First-principles data

1. alpha-PbO2-type germanium(IV) oxide: r²SCAN unit cell volume 109.6 Å³, number of atoms in the cell 12, volume per atom 9.130 Å³
2. Hg3Zn2Te5 (R3m): r²SCAN cell volume V (hexagonal axes) 981.1 Å³, number of formula units Z 3